Calculated properties

With r²SCAN+rVV10, we obtain for GeSe3 (P21/m) a conventional cell volume (8 atoms) of 197.8 Å³.